First-principles data

Q: What does GGA-PBEsol give for YCoZn4 [F-43m] (at 5 GPa)?
A: The hole mass (harmonic mean over directions) is 0.191 m_e.

Task: estimate the HSE result for lithium hexafluorogermanate [P321] (remark: doubtful).
Answer: hole mass (harmonic mean over directions) 5.272 m_e